First-principles data

When BiInSe3 (Cmc21, No. 36) is calculated with HSE06, the theoretical layer band gap is 1.69 eV.
We ran HSE06 on Hg2P2Se6 (C2/c) and found that its theoretical layer band gap is 2.28 eV.
We ran HSE06 on ClCu2H3O3 (P21/m, No. 11) and found that its theoretical layer band gap is 3.41 eV.
When AgCrP2S6 (P2/c, No. 13) is calculated with HSE06, the theoretical layer band gap is 2.47 eV.
When HfS6Ti (Pm, No. 6) is calculated with HSE06, the theoretical layer band gap is 1.47 eV.